Calculated properties

At the r2SCAN level, Y4Sc [I4/mmm] shows an unscreened free-carrier plasma energy ħω_p of 2.75 eV, a smallest principal value of unscreened ħω_p of 1.28 eV, a lowest-energy plasmon of 12.46 eV, a plasmonic quality factor −ε<sub>1</sub>/ε<sub>2</sub> at 633 nm of 0.07, a solar absorptance α<sub>s</sub> (opaque) of 47 % and a VLT (10 nm film) of 32 %.
At the r2SCAN level, Pd5 Sb2 Sr1 [Immm, #71] shows an unscreened free-carrier plasma energy ħω_p of 3.57 eV, a smallest principal value of unscreened ħω_p of 3.30 eV, a lowest-energy plasmon of 13.11 eV, a plasmonic quality factor −ε<sub>1</sub>/ε<sub>2</sub> at 633 nm of 0.27, a solar absorptance α<sub>s</sub> (opaque) of 41 % and a VLT (10 nm film) of 35 %.
At the r2SCAN level, Si2 Y3 [Immm, #71] shows an unscreened free-carrier plasma energy ħω_p of 2.51 eV, a smallest principal value of unscreened ħω_p of 1.88 eV, a lowest-energy plasmon of 14.21 eV, a solar absorptance α<sub>s</sub> (opaque) of 50 %, a VLT (10 nm film) of 30 % and a width of the hyperbolic frequency range of 0.00 eV.
According to r2SCAN, Al3 Fe1 Yb2 [R-3m, #166] has an unscreened free-carrier plasma energy ħω_p of 3.16 eV, a lowest-energy plasmon of 14.67 eV, a plasmonic quality factor −ε<sub>1</sub>/ε<sub>2</sub> at 633 nm of 0.24, a solar absorptance α<sub>s</sub> (opaque) of 39 %, a VLT (10 nm film) of 25 % and a width of the hyperbolic frequency range of 0.00 eV.
At the r2SCAN level, Au5 In1 Sc4 [P4/mmm, #123] shows an unscreened free-carrier plasma energy ħω_p of 4.77 eV, a smallest principal value of unscreened ħω_p of 4.24 eV, a lowest-energy plasmon of 11.92 eV, a plasmonic quality factor −ε<sub>1</sub>/ε<sub>2</sub> at 633 nm of 0.39, a solar absorptance α<sub>s</sub> (opaque) of 39 % and a VLT (10 nm film) of 38 %.
At the r2SCAN+rVV10 level, P1 S1 Te2 Y4 [P2/m, #10] shows an unscreened free-carrier plasma energy ħω_p of 3.40 eV, a smallest principal value of unscreened ħω_p of 2.28 eV, a lowest-energy plasmon of 16.56 eV, a solar absorptance α<sub>s</sub> (opaque) of 55 %, a VLT (10 nm film) of 49 % and a width of the hyperbolic frequency range of 0.77 eV.
According to r2SCAN, Al4 Mn5 V1 [P4/mmm, #123] has an unscreened free-carrier plasma energy ħω_p of 4.56 eV, a smallest principal value of unscreened ħω_p of 3.32 eV, a lowest-energy plasmon of 16.96 eV, a solar absorptance α<sub>s</sub> (opaque) of 45 %, a VLT (10 nm film) of 25 % and a width of the hyperbolic frequency range of 0.00 eV.
According to r2SCAN, Cu1 La1 Mg1 Si2 [I-4m2, #119] has an unscreened free-carrier plasma energy ħω_p of 3.16 eV, a lowest-energy plasmon of 14.32 eV, a solar absorptance α<sub>s</sub> (opaque) of 49 %, a VLT (10 nm film) of 24 %, a width of the hyperbolic frequency range of 0.00 eV and a mean imaginary dielectric constant ε₂ due to interband transitions at wavelengths of 800 to 2500 nm of 20.
According to r2SCAN, C2 Ga1 Ir1 V4 [P-6m2, #187] has an unscreened free-carrier plasma energy ħω_p of 3.36 eV, a smallest principal value of unscreened ħω_p of 1.92 eV, a lowest-energy plasmon of 13.28 eV, a plasmonic quality factor −ε<sub>1</sub>/ε<sub>2</sub> at 633 nm of 0.00, a solar absorptance α<sub>s</sub> (opaque) of 39 % and a VLT (10 nm film) of 15 %.
At the r2SCAN+rVV10 level, Ba2 Ir1 N1 Sn1 [P4/mmm, #123] shows an unscreened free-carrier plasma energy ħω_p of 4.22 eV, a smallest principal value of unscreened ħω_p of 3.53 eV, a lowest-energy plasmon of 10.53 eV, a plasmonic quality factor −ε<sub>1</sub>/ε<sub>2</sub> at 633 nm of 0.98 and a solar absorptance α<sub>s</sub> (opaque) of 42 %.
At the r2SCAN level, Ir8 La3 Y1 [R3m, #160] shows an unscreened free-carrier plasma energy ħω_p of 2.43 eV, a lowest-energy plasmon of 12.69 eV, a plasmonic quality factor −ε<sub>1</sub>/ε<sub>2</sub> at 633 nm of 0.56, a solar absorptance α<sub>s</sub> (opaque) of 35 %, a VLT (10 nm film) of 18 % and a width of the hyperbolic frequency range of 0.00 eV.
According to r2SCAN, Mg2BiSe [R-3m] has an unscreened free-carrier plasma energy ħω_p of 4.73 eV, a smallest principal value of unscreened ħω_p of 0.58 eV, a lowest-energy plasmon of 15.37 eV, an interband transition threshold of 1.23 eV and a solar absorptance α<sub>s</sub> (opaque) of 53 %.
At the r2SCAN level, Au2 Ca1 Zn3 [C2/m, #12] shows an unscreened free-carrier plasma energy ħω_p of 4.89 eV, a smallest principal value of unscreened ħω_p of 3.49 eV, a lowest-energy plasmon of 10.66 eV, a plasmonic quality factor −ε<sub>1</sub>/ε<sub>2</sub> at 633 nm of 1.2, a solar absorptance α<sub>s</sub> (opaque) of 24 % and a VLT (10 nm film) of 31 %.
At the r2SCAN level, Al1 Cu2 Hf2 In1 Rh2 [P-4m2, #115] shows an unscreened free-carrier plasma energy ħω_p of 4.17 eV, a lowest-energy plasmon of 14.02 eV, a solar absorptance α<sub>s</sub> (opaque) of 47 %, a VLT (10 nm film) of 42 %, a width of the hyperbolic frequency range of 0.00 eV and a mean imaginary dielectric constant ε₂ due to interband transitions at wavelengths of 800 to 2500 nm of 25.
At the r2SCAN level, Pd1 Zr5 [P4/mmm, #123] shows an unscreened free-carrier plasma energy ħω_p of 4.12 eV, a smallest principal value of unscreened ħω_p of 2.98 eV, a lowest-energy plasmon of 15.59 eV, a plasmonic quality factor −ε<sub>1</sub>/ε<sub>2</sub> at 633 nm of 0.34, a solar absorptance α<sub>s</sub> (opaque) of 35 % and a VLT (10 nm film) of 23 %.
According to r2SCAN+rVV10, Sr4N2Br [R-3m] has an unscreened free-carrier plasma energy ħω_p of 1.75 eV, a smallest principal value of unscreened ħω_p of 0.08 eV, a lowest-energy plasmon of 0.94 eV, an interband transition threshold of 1.72 eV, a photon-energy span of the clear window above the plasmon of 0.79 eV and a solar absorptance α<sub>s</sub> (opaque) of 79 %.